Computed values

Q: What does r2SCAN+U give for Mg9Ni6Ga4O21 (P-1)?
A: The cell volume (40 atoms) is 382.4 Å³.

Task: estimate the PET-MAD-S 1.6 (machine-learned potential) result for Ca2Zn3Al (P63/mmc).
Answer: cell volume 239.0 Å³ and number of formula units Z 2

Task: estimate the MACE-MPA-0+D3(BJ) (machine-learned potential) result for GaP (gallium phosphide) (R-3m).
Answer: cell volume (hexagonal axes, 12 atoms) 240.6 Å³

Q: What does DFT (PBEsol) give for WTa5Nb (Cm)?
A: The cell volume (14 atoms) is 242.5 Å³.